DFT results

Q: What does MACE-MPA-0 (machine-learned potential) give for Cd₄Hg₂STe₅ [P3m1, No. 156]?
A: The volume of the unit cell (12 atoms) is 423.2 Å³.

Q: What does PBEsol give for Co₄Fe₂SiZn [R3̄m, No. 166]?
A: The volume of the unit cell (hexagonal axes, Z = 3) is 260.0 Å³ and the volume per atom is 10.84 Å³.

Task: estimate the r2SCAN result for EuN₂Si [I4̄2d, No. 122].
Answer: volume of the unit cell 206.1 Å³ and number of formula units Z 4

Q: What does PBE give for Ni₂PdPt [I4/mmm, No. 139]?
A: The volume of the unit cell is 106.4 Å³ and the number of formula units Z is 2.

Q: What does PBEsol give for Co₆Fe₃GeSi₂ [P3̄m1, No. 164]?
A: The volume of the unit cell is 130.4 Å³ and the number of formula units Z is 1.

Task: estimate the PBEsol result for MgP₂Zn₂ [P3̄m1, No. 164].
Answer: volume of the unit cell (Z = 1) 84.61 Å³

Q: What does r2SCAN give for Ag2Nb3TeS6 [Amm2]?
A: The volume of the unit cell (24 atoms) is 474.2 Å³.

Q: What does PET-OMat-S (machine-learned potential) give for Co₂GeNi₄Pt₂Si₃ [I4mm, No. 107]?
A: The volume of the unit cell is 297.5 Å³, the number of formula units Z is 2 and the volume per atom is 12.40 Å³.

Q: What does PBEsol give for BaCaZr2O6 [Fm-3m]?
A: The volume of the unit cell (40 atoms) is 570.9 Å³.

Task: estimate the HSE06 result for BiLiRuZr [F4̄3m, No. 216].
Answer: volume of the unit cell (16 atoms) 273.8 Å³ and volume per atom 17.11 Å³

Q: What does vdW-DF3-opt2 give for AuBa₂Cu [P6₃/mmc, No. 194]?
A: The volume of the unit cell (8 atoms) is 292.0 Å³.

Task: estimate the r2SCAN result for La₂PdRu [Amm2, No. 38].
Answer: volume of the unit cell 195.4 Å³ and number of formula units Z 2

Q: What does BEEF-vdW give for BiCl₆In [P312, No. 149]?
A: The volume of the unit cell is 254.6 Å³ and the number of atoms in the cell is 8.

Task: estimate the PET-OMat-S (machine-learned potential) result for Y2Mn3FeAl4C2 [Fmmm].
Answer: volume of the unit cell (48 atoms) 678.0 Å³

Task: estimate the GFN1-xTB (tight binding) result for C₂Ge₂PbSi₃ [P3m1, No. 156].
Answer: volume of the unit cell 136.2 Å³ and number of formula units Z 1

Task: estimate the EAM (force field) result for Au₃Pd₂ [I4/mmm, No. 139].
Answer: volume of the unit cell (10 atoms) 160.6 Å³

Q: What does vdW-DF-cx give for Ir₄SbTe₇ [R3, No. 146]?
A: The volume of the unit cell (hexagonal axes) is 810.4 Å³ and the number of formula units Z is 3.

Q: What does r²SCAN+rVV10 give for Zn2Al2PN5 [Pc]?
A: The volume of the unit cell (Z = 8) is 828.8 Å³.

Task: estimate the PBEsol result for Y2InGaN4 [R3m].
Answer: volume of the unit cell (hexagonal axes, 24 atoms) 303.5 Å³

Task: estimate the LDA result for V₂W [I4/mmm, No. 139].
Answer: volume of the unit cell (Z = 2) 80.63 Å³

Q: What does r2SCAN give for Mg₅(OH)₁₀·18H₂O [P1, No. 1]?
A: The volume of the unit cell (79 atoms) is 549.8 Å³.

Q: What does r²SCAN+U give for Tl2ZnCrF6 [P4/mmm]?
A: The volume of the unit cell is 146.3 Å³ and the number of atoms in the cell is 10.

Q: What does r²SCAN+SOC give for IrPtSn4 [P4/mmm]?
A: The volume of the unit cell (6 atoms) is 131.7 Å³.

Q: What does r2SCAN give for MoN2 [P-6m2]?
A: The volume of the unit cell is 28.35 Å³, the number of formula units Z is 1 and the volume per atom is 9.450 Å³.

Task: estimate the PBEsol result for AlGaN₂ [Pmn2₁, No. 31].
Answer: volume of the unit cell 87.28 Å³ and number of atoms in the cell 8

Task: estimate the r2SCAN result for CaCl₄CuNa [P4₁22, No. 91].
Answer: volume of the unit cell (Z = 4) 659.4 Å³

Task: estimate the MACE-MPA-0 (machine-learned potential) result for W4Mo3 [I4mm].
Answer: volume of the unit cell (Z = 2) 227.7 Å³

Q: What does PBE give for FeLaSe₃ [Pm3̄m, No. 221]?
A: The volume of the unit cell is 113.7 Å³, the number of atoms in the cell is 5 and the volume per atom is 22.73 Å³.

Q: What does PET-MAD-S 1.6 (machine-learned potential) give for α-molybdenum diboride [P6/mmm, No. 191]?
A: The volume of the unit cell (Z = 1) is 26.27 Å³.

Task: estimate the r2SCAN result for HfPt₆Sc [R3̄m, No. 166].
Answer: volume of the unit cell (hexagonal axes, 48 atoms) 765.6 Å³

Q: What does r²SCAN+D3(BJ) give for Ga₈Se₃Te₅ [Pm, No. 6]?
A: The volume of the unit cell is 452.4 Å³ and the number of formula units Z is 1.

Task: estimate the r²SCAN+rVV10 result for Cl₆SrTi [P4₂/m, No. 84].
Answer: volume of the unit cell (16 atoms) 425.9 Å³ and volume per atom 26.62 Å³